DFT results

[DFT-r2SCAN] DyZr3N2 [P21/c, #14] (remark: 4f moments left out): total spin moment per formula unit = 0.00 μB